DFT results

r2SCAN run on NaBaIrF6 (sodium barium iridium fluoride) in #149 finished: electric field gradient V_zz at Na = 0.50 ×10²¹ V/m², sodium electric field gradient (EFG) asymmetry parameter = 0.00, magnitude of e²qQ/h at the Na site = 1.25 MHz, highest Na NQR frequency = 0.625 MHz, electric field gradient V_zz at Ba = -7.14 ×10²¹ V/m², barium electric field gradient (EFG) asymmetry parameter = 0.00
r2SCAN run on H1 Ni3 Si1 in #127 finished: modulus of rigidity (G) = 74 GPa, Young modulus = 199 GPa